Calculated properties

r2SCAN run on monoclinic MnFe2SnC in C2/m finished: largest spin moment within a sphere = 2.84 μB
r2SCAN run on monoclinic Y2Fe2C3 in C2/m finished: largest spin moment within a sphere = 0.96 μB